Cu9Mn3La2As7(20-21) (P-6, hexagonal) by DFT (r2SCAN) → surface energy σ 0.9 J/m^2
Zn2MgSe3(13-3) (Cc, monoclinic) by DFT (r2SCAN) → surface energy σ 0.5 J/m^2
Cu5Ag(100) (Cmmm, orthorhombic), 10.9 Å slab by BEEF-vdW (remark: doubtful: it includes the strain energy of another functional's geometry) → surface energy σ 1.2 J/m^2
zinc silicon diarsenide(100) (P-4m2, tetragonal) by DFT (r2SCAN) (remark: may be polar) → surface energy σ 0.8 J/m^2
dicobalt boride(112) (I4/mcm, tetragonal) by DFT (r2SCAN) → surface energy σ 2.8 J/m^2
InAlSe3 (P61), (11-20) surface by r2SCAN+rVV10 → surface energy σ 0.5 J/m^2
Ag6SbF12(10-11) (R-3, rhombohedral) by DFT (r2SCAN) → surface energy σ 0.3 J/m^2
CaH2 (Fm-3m), (110) surface by DFT (r2SCAN) → surface energy σ 0.6 J/m^2
HfSc7Gd7BaO16(24-1) (Cm, monoclinic) by DFT (r2SCAN) (remark: may be polar) → surface energy σ 0.8 J/m^2
Pd2PrSi2(101) (I4/mmm, tetragonal), terminated by a half-occupied layer of Pr, with Pd beneath by DFT (r2SCAN) → surface energy σ 1.6 J/m^2
PdSr2Na(20-1) (C2/m, monoclinic) by DFT (r2SCAN) → surface energy σ 0.3 J/m^2
Mo3Li2S4(001) (P1, triclinic) by r2SCAN+rVV10 → surface energy σ 0.7 J/m^2